Hf5Zn2Ga (I4/mmm) | r²SCAN | average volume per atom 18.8 A^3/atom
amorphous Si–Ca–O–N (35.7 at.% Si, 6.8 at.% Ca, 16.1 at.% O and 41.4 at.% N) | r2SCAN with HSE06's shift (remark: a learned potential made the glass) | calculated E_Tauc 4.705 eV | optical constant n at 633 nm 1.896
Ba4SnSb4 (P42/nmc) | r2SCAN+rVV10 | formation energy relative to the convex hull 16 meV atom⁻¹ | cohesive energy 3.70 eV atom⁻¹ | ρ_calc 5.19 g/cm^3 | formation energy per atom including spin-orbit coupling -1.087 eV atom⁻¹
Ti3Ni12Sb (P4/mmm) | r²SCAN | average volume per atom 11.7 A^3/atom
rutile TiO2 (P42/mnm), S on O's site | r2SCAN with HSE06 band edges (remark: further charges may be stable) | (4+/0) CTL above the VBM 2.14 eV | (4+/0) CTL below the CBM 1.24 eV
ScZr2Rh4Zn (R-3m), (11-20) surface, 6.7 Å film | PET-MAD-S 1.6 (machine-learned potential) | surface formation energy 1.79 J m⁻²
SrZnSn (P63/mmc) | HSE | calculated VBM–CBM gap 0.00 eV
K4Ac3NpS8 (R-3m) | r2SCAN+rVV10 | shortest Np–S bond length 2.88 Å | shortest Ac–S bond length 2.98 Å | shortest K–S bond length 3.23 Å
CaCoAs2 (P4/nmm) | r²SCAN | maximum spin moment within an atomic sphere 1.02 μ_B
Ti2Fe2RhPdAl2 (P-4m2) | GGA-PBEsol | ρ_calc 7.484 g/cm^3 | mean nearest-neighbour (NN) spacing 2.560 Å | cell length a 4.191 Å | c lattice constant 5.946 Å | ⟨d⟩ from the Pd site to its 8 NNs 2.576 Å
Ga2BP3 (I-4m2) | mBJ | me* 0.42 m0
MoIr2Zn2 (Cmmm) | r²SCAN | average volume per atom 14.8 A^3/atom
Sc4Zn3Si (R-3m) | PET-MAD-S 1.6 (machine-learned potential) | lowest optical phonon frequency at Γ (imaginary shown as negative) 92.21 cm⁻¹
Ca7Mg3 (C2/m) | r²SCAN | shear elastic modulus 10.3 GPa | Young's modulus 26.5 GPa | transverse contraction ratio 0.29 | ρ_calc 1.63 g/cm^3 | K 21.1 GPa | universal anisotropy index (5G_V/GR + KV/KR − 6) 1.3; vs lab value: Ca7Mg3 (amorphous): density = 1.6 g/cm³
Tl3CuMn2Cl9 (C2/m) | r2SCAN+U | calculated minimum direct band gap 0.46 eV | calculated E_gap with SO coupling 0.46 eV
ZrCo4Sn6 (I-42m) | r²SCAN | saturation magnetization 0.057 T | degree of spin polarisation at the Fermi energy -14 %
MgPdAs (P4/nmm) | r²SCAN | unscreened free-carrier plasma energy ħω_p 4.38 eV | unscreened plasma energy (minimum over polarisation directions) 4.26 eV | energy of the lowest plasmon mode 15.78 eV | solar absorptance at zero transmittance 51 % | visible light transmittance of a 10 nm film 67 % | hyperbolic window width 0.00 eV
ScTi4N5 (Immm) | r²SCAN | spectral position of the reflectivity minimum 460 nm | reflectance R(λ_dip) 12 %
V2WTe6 (C2/m) | r²SCAN | avg. spin mag. moment per V (own + induced) 1.15 μ_B
Rh5Pt12Ag (C2/m) | r²SCAN | closest Pt–Pt contact distance 2.69 Å | closest Rh–Rh contact distance 2.71 Å | shortest Rh–Pt bond length 2.73 Å | shortest Pt–Ag bond length 2.78 Å
Tl6In3Br14 (P3) | r2SCAN+rVV10 shifted to the HSE06 gap | long-wavelength limit of the optical refractive index n∞ 2.14 | clamped-ion dielectric permittivity ε(∞) 4.58 | real refractive index (589 nm) 2.19 | long-wavelength Δn 0.008 | refractive-index anisotropy at 589 nm 0.012 | lowest photon energy with direct absorption coefficient α_dir ≥ 1 μm⁻¹ 0.93 eV
PdAgZn14 (P4/mmm) | r²SCAN | bare plasma frequency ωpl 7.58 eV | √⟨v_F²⟩ 10.5 ×10⁵ m/s | product of electrical resistivity ρ and carrier mean free path λ 9.95 ×10⁻¹⁶ Ω m² | minimum plasma frequency 7.13 eV | ħω_p (max) 7.80 eV | figure of merit ρλ along the optimal transport axis 9.58 ×10⁻¹⁶ Ω m²
Ti8ON4 (P-4m2) | r²SCAN | average Bader volume per Ti atom 11.7 Å³ | average Bader volume per O atom 10.1 Å³ | average Bader volume per N atom 11.5 Å³
SrCaIrPtSn4 (Amm2), +0.5% biaxial strain in the (001) plane | HISS | average DOS within approximately ±0.2 eV of the Fermi level 0.288 states/eV per atom | strain energy Es 0.786 meV atom⁻¹ | mean in-plane stress σ∥ (positive = tensile) 1.009 GPa
Ni5GaSb (P4/mmm) | r²SCAN | shear elastic modulus 65.1 GPa | Young's modulus 173 GPa | transverse contraction ratio 0.33 | ρ_calc 8.90 g/cm^3 | K 167 GPa | universal anisotropy index (5G_V/GR + KV/KR − 6) 1.6
SnBr4 (P21/c) | HSE | calculated VBM–CBM gap 3.65 eV
PdPb3Bi2 (P4/nmm) | optB86b-vdW | sliding barrier ΔE_slide 5.90 meV/Å² | sliding barrier ΔE_slide (larger value if there are two inequivalent gaps) 5.90 meV/Å²
Ni2Pd8Ga (C2/m), spins alternating (110) planes | GGA-PBEsol | average DOS within approximately ±0.4 eV of the Fermi level 1.431 states/eV per atom | largest local magnetic moment (spin contribution) 0.534 μ_B | relative energy E_rel (FM-initialized state taken as zero) 46.10 meV per Ni atom
SrAg2ZnSn (Imm2) | r²SCAN | Sr 4d PDOS at EF (states/eV/Sr atom) 0.40 | Ag 4d PDOS at EF (states/eV/Ag atom) 0.041 | Zn 3d PDOS at EF (states/eV/Zn atom) 0.007 | Sn 5s PDOS at EF (states/eV/Sn atom) 0.034 | Sn 5p PDOS at EF (states/eV/Sn atom) 0.49
EuFe4Cm3O12 (Pm) | r2SCAN+U shifted to the HSE06 gap | calculated optical absorption onset relative to Eg 0.05 eV | lowest photon energy with direct absorption coefficient α_dir ≥ 10 μm⁻¹ 2.45 eV | direct optical absorption coefficient α at λ = 589 nm 0.00 per μm | limiting efficiency of a 0.5-micrometre-thick solar cell based on the direct absorption spectrum 13.6 %
YAg2Ga2 (I4/mmm) | r²SCAN | average volume per atom 19.6 A^3/atom
Ge3Si (Pmma) | GGA-PBEsol | calculated VBM–CBM gap 0.23 eV